{"formula": "LaGaSb2", "sg": "C222_1", "xc": "PBEsol", "volume of the conventional unit cell [Å³]": 429.0, "number of formula units Z": 4, "volume per atom [Å³]": 26.81}
{"formula": "Pb3ZnS3Te", "sg": "R3m", "xc": "r2SCAN", "volume of the conventional unit cell (hexagonal axes, Z = 3) [Å³]": 695.0}
{"formula": "Li2PdO2", "sg": "Immm", "xc": "LAK", "volume of the conventional unit cell (10 atoms) [Å³]": 107.2, "volume per atom [Å³]": 10.72}
{"formula": "SrPbFeBiO6", "sg": "F-43m", "xc": "PBEsol", "remark": "not the ground state", "volume of the conventional unit cell [Å³]": 536.3, "number of atoms in the cell": 40}
{"formula": "Mg2Au4Se3S5", "sg": "P1", "xc": "PBEsol", "volume of the conventional unit cell [Å³]": 278.4, "number of formula units Z": 1}
{"formula": "AgNbO3", "sg": "Pbcm", "xc": "r2SCAN", "volume of the conventional unit cell (40 atoms) [Å³]": 489.6, "volume per atom [Å³]": 12.24}
{"formula": "Li2La2PdPt3O8", "sg": "Pmm2", "xc": "r2SCAN", "volume of the conventional unit cell (16 atoms) [Å³]": 199.5}
{"formula": "CsNa2SbSe4", "sg": "I-42m", "xc": "r2SCAN", "volume of the conventional unit cell (Z = 2) [Å³]": 542.1, "volume per atom [Å³]": 33.88}